Formula & Space group & Case & Method & Remark & Result \\
\hline
SrPdFeBi2 & #22 & - & PBEsol & - & electronic density of states near the Fermi level (within about 0.4 eV) 0.658 states/eV per atom; maximum spin magnetic moment on a single atom 2.479 Bohr magnetons \\
W2MoSiC4 & P3m1 & N substituting for C (next to 3 Mo and 1 W), 1 in 16 & r2SCAN+SOC & - & electronic density of states near the Fermi level (within about 0.4 eV) 0.446 states/eV per atom \\
BaSrZn6In & #164 & 0% unlike-species pairs, P-3m1 ordering & BLYP & - & electronic density of states near the Fermi level (within about 0.4 eV) 0.479 states/eV per atom \\
PbFe2SnO6 & #31 & - & MS-B86bl & not the ground state & electronic density of states near the Fermi level (within about 0.4 eV) 0.346 states/eV per atom; spin polarization around the Fermi energy -32.32 %; maximum spin magnetic moment on a single atom 3.308 Bohr magnetons \\
ordered Hf0.5Zr0.5B2 & #47 & (1,1) superlattice & PBEsol & - & electronic density of states near the Fermi level (within about 0.4 eV) 0.098 states/eV per atom; Drude plasma energy ħω_p averaged over directions 4.598 eV; directionally averaged resistivity–mean free path product 22.09 10⁻¹⁶ Ω m² \\
HfFe6Zn6 & #12 & neutral Zn vacancy (V_Zn) (site 3 of 3), supercell of 26 atoms & HSE06 & - & electronic density of states near the Fermi level (within about 0.4 eV) 0.400 states/eV per atom; spin polarization around the Fermi energy -16.56 %; total spin moment per cell 31.1 Bohr magnetons; maximum spin magnetic moment on a single atom 3.091 Bohr magnetons \\
YPt2Al & #166 & - & HSE06 & - & electronic density of states near the Fermi level (within about 0.4 eV) 0.399 states/eV per atom \\
WCo3Al2 & #123 & - & WC & - & electronic density of states near the Fermi level (within about 0.4 eV) 0.541 states/eV per atom \\
NbMoC2 & #189 & - & OFR2 & doubtful: the average over energy may be far from the value at the Fermi level itself, and can even change the other way & electronic density of states near the Fermi level (within about 0.4 eV) 0.581 states/eV per atom \\
Rb5Hg19 & I4/m & neutral Rb vacancy (17-fold site), 24-atom cell & r2SCAN & - & electronic density of states near the Fermi level (within about 0.4 eV) 0.319 states/eV per atom \\
Ba2Au4ZnGe3 & #115 & - & LDA & - & electronic density of states near the Fermi level (within about 0.4 eV) 0.444 states/eV per atom \\
SrAg5Se4 & #71 & neutral Se vacancy (V_Se) (6-fold site), supercell of 30 atoms & HSE06 & - & electronic density of states near the Fermi level (within about 0.4 eV) 0.309 states/eV per atom \\
Zr3Ti4N7 & #166 & - & SCAN+rVV10 & - & electronic density of states near the Fermi level (within about 0.4 eV) 0.371 states/eV per atom \\
HfRh4Ga3 & #123 & Zn at the Ga position (Zn_Ga) (site 2 of 3), site fraction 1/12 & r2SCAN & - & electronic density of states near the Fermi level (within about 0.4 eV) 0.326 states/eV per atom \\
CaHf2Ni9 & #12 & Fe at the Ni position (Fe_Ni) (site 2 of 3), site fraction 1/27 & AM05 & - & electronic density of states near the Fermi level (within about 0.4 eV) 0.990 states/eV per atom; spin polarization around the Fermi energy -12.55 %; total spin moment per cell 4.957 Bohr magnetons; maximum spin magnetic moment on a single atom 2.724 Bohr magnetons \\
TiCu2Al & #225 & - & LDA & - & electronic density of states near the Fermi level (within about 0.4 eV) 0.453 states/eV per atom \\
AuAl & #140 & Ni at the Al position (Ni_Al), site fraction 1/16 & r2SCAN & - & electronic density of states near the Fermi level (within about 0.4 eV) 0.302 states/eV per atom \\
Ni2InBi & #187 & neutral Bi vacancy (V_Bi) (site 1 of 2), supercell of 36 atoms & vdW-DF3-opt1 & - & electronic density of states near the Fermi level (within about 0.4 eV) 0.693 states/eV per atom \\
Nb2VCu2 & Fmmm & - & r2SCAN+SOC & - & electronic density of states near the Fermi level (within about 0.4 eV) 0.637 states/eV per atom \\
Zr5Pb3O & #193 & - & BEEF-vdW & - & electronic density of states near the Fermi level (within about 0.4 eV) 0.551 states/eV per atom \\
W7Rh6 & R-3m & - & MS-B86bl & - & electronic density of states near the Fermi level (within about 0.4 eV) 0.717 states/eV per atom \\
Zr4VWN6 & #12 & - & PBEsol & not the ground state & electronic density of states near the Fermi level (within about 0.4 eV) 0.435 states/eV per atom; spin polarization around the Fermi energy 15.66 %; maximum spin magnetic moment on a single atom 1.206 Bohr magnetons \\
TaSn2PtSe8 & Pm & neutral Se vacancy (site 6 of 8), 36-atom cell & HISS & - & electronic density of states near the Fermi level (within about 0.4 eV) 0.153 states/eV per atom \\
Ag3SbO4 & #218 & uniaxial strain ε = +2% along [110] & PBEsol & - & electronic density of states near the Fermi level (within about 0.4 eV) 0.364 states/eV per atom; ΔE vs. the undeformed cell -0.022 meV per atom; longitudinal stress in uniaxial tension (+) or compression (−) 0.326 GPa \\
Co4AlB & I422 & spins 120° spiral & LDA & - & electronic density of states near the Fermi level (within about 0.4 eV) 1.450 states/eV per atom; maximum spin magnetic moment on a single atom 0.610 Bohr magnetons; energy relative to the state initialized with parallel spins 54.72 meV per Co atom \\
W2MoReS8 & #44 & Bi at the W position (Bi_W), site fraction 1/4 & SG4 & - & electronic density of states near the Fermi level (within about 0.4 eV) 0.402 states/eV per atom \\
Y2IrRh & #225 & - & r2SCAN+SOC & - & electronic density of states near the Fermi level (within about 0.4 eV) 0.372 states/eV per atom \\
CuAg2 & Fmmm & - & r2SCAN & doubtful: the cells may differ in a second way, such as a distortion that only some of them made, so their differences needn't come from the stated change & electronic density of states near the Fermi level (within about 0.4 eV) 0.264 states/eV per atom; highest phonon frequency at q = 0 for the cell used in the calculation 186.8 1/cm \\
Ta2NbW5 & #25 & - & SOGGA & - & electronic density of states near the Fermi level (within about 0.4 eV) 0.796 states/eV per atom \\
Ti3Pt5 & #123 & neutral Pt vacancy (V_Pt) (next to 2 Pt and 8 Ti), supercell of 32 atoms & PBEsol & - & electronic density of states near the Fermi level (within about 0.4 eV) 0.566 states/eV per atom \\
Zr2AuAg & P4/mmm & neutral Zr vacancy, 32-atom cell & MS1 & - & electronic density of states near the Fermi level (within about 0.4 eV) 1.003 states/eV per atom \\
RuPt2NiAl4 & #139 & Au at the Ni position (Au_Ni), site fraction 1/4 & LDA & - & electronic density of states near the Fermi level (within about 0.4 eV) 0.341 states/eV per atom \\